Simulation summary

Ge7 In1 Sc16 Se32 (space group P-43m) / HSEsol / conventional cell volume: 1402 Å³ / number of formula units Z: 1
Fe4 Li1 O8 V1 (space group C2/m) / r2SCAN+U / unit cell volume: 289.8 Å³ / number of formula units Z: 2
YAl2N3 (space group P3m1) / PBEsol / unit cell volume (Z = 1): 76.38 Å³
Ag1 Ga2 Li1 (space group I-4m2) / r2SCAN+rVV10 / unit-cell volume: 126.0 Å³ / number of atoms in the cell: 8
Ga2NP (space group P-6m2) / rev-vdW-DF2 / cell volume: 81.09 Å³ / number of formula units Z: 1 / volume per atom: 20.27 Å³
Ca1 Mg3 (space group Fm-3m) / r2SCAN / unit cell volume (16 atoms): 415.5 Å³
MgPd6Zn5 (space group Cmmm) / PET-OMAD-S (machine-learned potential) / volume of the conventional unit cell: 335.0 Å³ / number of formula units Z: 2 / volume per atom: 13.96 Å³
rock-salt titanium(III) nitride / AM05 / unit cell volume: 74.18 Å³ / number of formula units Z: 4
ordered InP0.875As0.125 (space group Fmm2) / r2SCAN / unit-cell volume: 1668 Å³ / number of atoms in the cell: 64 / volume per atom: 26.06 Å³
CuBS2 (space group I-42d) / r2SCAN / volume of the conventional unit cell: 224.9 Å³ / number of atoms in the cell: 16
Fe8 Si1 (space group I4/mmm) / PBEsol (remark: doubtful) / conventional cell volume (Z = 2): 182.6 Å³ / volume per atom: 10.14 Å³
PtSe2 (space group P-3m1) / rev-vdW-DF2 / conventional cell volume: 61.83 Å³ / number of formula units Z: 1
Ca2 H1 N2 (space group C2/c) / PBEsol / unit cell volume: 288.4 Å³ / number of atoms in the cell: 20
trigermanium tetranitride (space group I-43d) / PBEsol / cell volume: 316.2 Å³ / number of atoms in the cell: 28
Al2 Cu2 Rh1 (space group Cm) / r2SCAN+rVV10+SOC / unit cell volume (Z = 2): 128.8 Å³ / volume per atom: 12.88 Å³
delta-aluminium oxide hydroxide (space group Pmn21) / LAK / unit cell volume: 57.60 Å³ / number of atoms in the cell: 8